1. MnNiDy2O6 in No. 14: r2SCAN+U spin splitting between the valence band edges 0.41 eV, fully spin-polarised energy range at the bottom of the conduction band 0.81 eV
2. monolayer PbI2 on Ni(100): r2SCAN+rVV10 (remark: the sheet didn't stay whole) unrelaxed work of adhesion 1.75 J m-2, interfacial spacing 2.23 Å, work function Φ of the contact 5.07 eV, change in vacuum level upon adsorption of the 2D material -0.0656 eV